Calculated properties

DFT (r2SCAN) run on Ag2Au4In3 (space group C2/m) finished: density of states at the Fermi energy including spin-orbit interaction = 0.27 per eV per atom
r²SCAN with HSE06 band edges run on Cu2CdGeSe3S (space group Cm), H at an interstitial site (H_i), growth conditions giving the lowest defect formation energy (remark: further charges may be stable) finished: defect formation energy E^f for a mid-gap Fermi level = 1.48 eV
DFT (r2SCAN) run on Rh5Cu (space group P4/mmm) finished: reflectance at 450 nm = 75 %, reflectance at 550 nm = 79 %, reflectance at 633 nm = 81 %, reflectance at 650 nm = 82 %
r²SCAN+rVV10 run on beta-aluminium telluride finished: CBM effective mass = 0.84 m0
DFT (r2SCAN) run on NdBiTe (space group P4/nmm) finished: spin polarization ratio near the Fermi energy = 57.66 %, maximum atom-resolved spin moment = 2.807 Bohr magnetons
DFT (r2SCAN) run on Nb2RhPt (space group P4/mmm) finished: Vzz(Nb) = 1.30 ×10²¹ V/m², absolute value of the nuclear quadrupole coupling constant of niobium = 10.1 MHz, highest zero-field quadrupole resonance frequency of the Nb nuclei = 1.64 MHz
r²SCAN + SOC run on Ba3Bi2O8 (space group R-3m), holes in the valence band finished: Seebeck coefficient (1e+18 cm⁻³ doping, 600 K) = 726 μV K⁻¹, Seebeck coefficient (1e+19 cm⁻³ doping, 600 K) = 528 μV K⁻¹, Seebeck coefficient (1e+20 cm⁻³ doping, 600 K) = 334 μV K⁻¹, Seebeck coefficient (1e+21 cm⁻³ doping, 600 K) = 170 μV K⁻¹
DFT (r2SCAN) run on YLu2NbO7 (space group Cmcm), at the lattice parameters of LaLu2NbO7 (remark: doubtful) finished: CBM effective mass = 1.56 m0